Computed values

- R-3 ZnSnF6 (01-12)/Pbam Ca2SnO4 (010) heterointerface: r²SCAN+rVV10 with HSE06 band edges VBM of the film relative to the substrate -2.14 eV, CBM of the film relative to the substrate -0.289 eV
- R-3m MgCN2 (01-12)/F-43m ZnTe (100) heterointerface: r²SCAN+rVV10 with HSE06 band edges VBM of the film relative to the substrate -2.01 eV, CBM of the film relative to the substrate 0.99 eV
- Pna2_1 ZnGeN2 (010)/Fm-3m HfO2 (110) heterointerface: r²SCAN+rVV10 with HSE06 band edges VBM of the film relative to the substrate 1.63 eV, CBM of the film relative to the substrate -0.538 eV
- Pnnm FeP2 (101)/I4mm Pb2ZrTiO6 (110) [perovskite (100)] heterointerface: r²SCAN+rVV10 with HSE06 band edges VBM of the film relative to the substrate 1.45 eV
- P6_3/mmc BN (0001)/R-3 CaPdF6 (12-32) heterointerface: r²SCAN+rVV10 with HSE06 band edges VBM of the film relative to the substrate 2.75 eV, CBM of the film relative to the substrate 3.83 eV
- R3m InSe(0001) on Pm-3m CsAu(110): r²SCAN+rVV10 with HSE06 band edges VBM of the film relative to the substrate -1.43 eV, CBM of the film relative to the substrate -1.38 eV
- Ibam Ba2ZnSb2(010) on P-31m CdAs2O6(10-10): r²SCAN+rVV10 with HSE06 band edges VBM of the film relative to the substrate 4.64 eV, CBM of the film relative to the substrate 1.03 eV
- F-43m BeTe(110) on Fm-3m Ba2MgWO6(110): r²SCAN+rVV10 with HSE06 band edges VBM of the film relative to the substrate 3.38 eV, CBM of the film relative to the substrate 1.47 eV